When monoclinic Sr4ZnCdBi4 (Cm) is calculated with vdW-DF-cx, the alloy formation enthalpy from the Cmc21 parent compounds Sr2CdBi2 and Sr2ZnBi2 is 2.147 meV per atom.